DFT results

MACE-MPA-0+D3(BJ) (machine-learned potential) gives rhombohedral GaAl3CdMgO8 (R3m, #160) a volume of the conventional unit cell (hexagonal axes) of 434.4 Å³, a number of formula units Z of 3 and a volume per atom of 10.34 Å³.
DFT (PBE) gives trigonal LiSbTe2 (P-3m1, #164) a volume of the conventional unit cell of 117.0 Å³ and a number of formula units Z of 1.
PET-OMAD-S (machine-learned potential) predicts that tetragonal BeSiSb2 (I-42d, #122) has a volume of the conventional unit cell (16 atoms) of 386.1 Å³.
MACE-MPA-0 (machine-learned potential) gives trigonal Pd7Co2 (P-31m, #162) a volume of the conventional unit cell of 131.4 Å³ and a number of formula units Z of 1.
DFT (LDA) predicts that rhombohedral Sn3TiS4Te4 (R3m, #160) has a volume of the conventional unit cell (hexagonal axes) of 957.9 Å³ and a number of atoms in the cell of 36.
r2SCAN+D3(BJ)-ATM gives monoclinic SbSeBr (P21/m, #11) a volume of the conventional unit cell of 186.2 Å³ and a number of formula units Z of 2.
DFT (r2SCAN) gives orthorhombic AlB4N5 (Imm2, #44) a volume of the conventional unit cell of 134.2 Å³, a number of atoms in the cell of 20 and a volume per atom of 6.712 Å³.
optB88-vdW gives orthorhombic Au2V (Cmcm, #63) a volume of the conventional unit cell of 201.5 Å³ and a number of formula units Z of 4.
PET-MAD-S 1.6 (machine-learned potential) predicts that In4NSbAs2 (P1) has a volume of the conventional unit cell of 209.2 Å³ and a number of formula units Z of 1.
DFT (r2SCAN) gives SbAl4N2As3 (I-4m2) a volume of the conventional unit cell of 357.1 Å³, a number of formula units Z of 2 and a volume per atom of 17.85 Å³.
DFT (r2SCAN) predicts that NiAs-type NbS has a volume of the conventional unit cell of 62.44 Å³ and a number of atoms in the cell of 4.
MACE-MPA-0 (machine-learned potential) predicts that trigonal Ge3Hf2SnO9 (P3m1, #156) has a volume of the conventional unit cell of 216.2 Å³ and a number of formula units Z of 1.
DFT (LDA) gives trigonal SnSe (P3m1, #156) a volume of the conventional unit cell of 53.36 Å³ and a number of formula units Z of 1.
DFT (PBEsol) gives BaSrZr2O6 (Pmm2) a volume of the conventional unit cell (10 atoms) of 144.0 Å³ and a volume per atom of 14.40 Å³.
r2SCAN+D3(BJ) predicts that monoclinic NbTaS4 (Cm, #8) has a volume of the conventional unit cell of 932.3 Å³, a number of formula units Z of 8 and a volume per atom of 19.42 Å³.
SevenNet-l3i5 (machine-learned potential) predicts that tetragonal WMoTiO9 (P4mm, #99) has a volume of the conventional unit cell (Z = 1) of 176.7 Å³.
DFT (PBEsol) predicts that cubic AlCuPtTi (F-43m, #216) has a volume of the conventional unit cell of 225.6 Å³, a number of formula units Z of 4 and a volume per atom of 14.10 Å³.
DFT (r2SCAN) predicts that rhombohedral ZnCN2 (R-3m, #166) has a volume of the conventional unit cell (hexagonal axes, 12 atoms) of 127.1 Å³.
DFT (LDA) predicts that rhombohedral TiMg2GeO6 (R3, #146) has a volume of the conventional unit cell (hexagonal axes) of 291.8 Å³, a number of atoms in the cell of 30 and a volume per atom of 9.726 Å³.
DFT (r2SCAN) gives tetragonal NbTa2B3O12 (I41/amd, #141) a volume of the conventional unit cell of 637.2 Å³, a number of formula units Z of 4 and a volume per atom of 8.850 Å³.
DFT (r2SCAN) predicts that tetragonal Sn2TiMnPr (I-4m2, #119) (remark: doubtful) has a volume of the conventional unit cell of 240.2 Å³ and a number of atoms in the cell of 10.
DFT (r2SCAN) predicts that cubic Sn4MgCs2 (F-43m, #216) has a volume of the conventional unit cell of 1167 Å³, a number of formula units Z of 4 and a volume per atom of 41.67 Å³.
PBE+D3(BJ) predicts that berndtite (SnS2) (P-3m1, #164) has a volume of the conventional unit cell of 67.55 Å³ and a number of atoms in the cell of 3.
hybrid DFT (HSE06) gives orthorhombic CaSr2 (Pnma, #62) a volume of the conventional unit cell of 619.6 Å³ and a number of formula units Z of 4.